DFT results

- Na7Mg8CdOF23 in P1: r2SCAN+rVV10 total magnetization per formula unit 0.00 μB
- BiLuSe<sub>3</sub> in No. 160: r2SCAN+rVV10 total magnetization per formula unit 0.00 μB
- Ag<sub>3</sub>Pd<sub>4</sub>Ni in No. 69: r2SCAN (remark: another spin order may be lower) total magnetization per formula unit 1.20 μB
- Nb<sub>6</sub>Ba<sub>3</sub>Si<sub>4</sub>O<sub>26</sub> in No. 189: r2SCAN total magnetization per formula unit 0.00 μB
- AcOCl in No. 129: r2SCAN total magnetization per formula unit 0.00 μB
- YCaSrKTe<sub>4</sub> in No. 160: r2SCAN+rVV10 total magnetization per formula unit 0.00 μB
- BiBaK in No. 216: PBE total magnetization per formula unit 0.00 μB
- MnTe<sub>2</sub> in No. 164: r2SCAN+rVV10 total magnetization per formula unit 3.13 μB
- TaAgS<sub>2</sub> in No. 186: r2SCAN+rVV10 total magnetization per formula unit 0.00 μB
- AlV<sub>3</sub>Zr<sub>2</sub> in No. 194: r2SCAN total magnetization per formula unit 0.99 μB
- inverse Heusler RuFe<sub>2</sub>Si: r2SCAN total magnetization per formula unit 5.21 μB
- MoUIn<sub>2</sub>O<sub>8</sub> in No. 65: r2SCAN+U total magnetization per formula unit 0.00 μB
- ZnCd<sub>2</sub>Mg<sub>28</sub>CaO<sub>32</sub> in No. 139: r2SCANh total magnetization per formula unit 0.00 μB
- MnFe5Pt2 in I4/mmm: LDA (remark: another spin order may be lower) total magnetization per formula unit 15.93 μB
- VSeS in No. 6: vdW-DF (remark: another spin order may be lower) total magnetization per formula unit 0.76 μB
- NiMnCrNbTi in No. 129: r2SCAN total magnetization per formula unit 0.00 μB